Crystal; Symmetry; Case; Theory; Remark; Defect formation energy of the +1 charge state for E_F at the valence band edge [eV]; Defect formation energy of the 0 charge state for E_F at the valence band edge [eV]; Defect formation energy of the -1 charge state for E_F at the valence band edge [eV]
Ca2Al2Hf2O9; No. 60; F replacing O, Wyckoff 8d, x = 0.01, y = 0.23, z = 0.93, optimal growth conditions for forming this defect; r²SCAN with HSE06 band edges; further charges may be stable; -3.75; 1.85; 7.77